Cd3Hg2ZnTe6 (Cm, #8) by PET-MAD-S 1.6 (machine-learned potential) → cell volume V 818.0 Å³, number of formula units Z 2
L12 PtAu3 (Pm-3m) by EAM (force field) → unit cell volume 68.99 Å³, number of atoms in the cell 4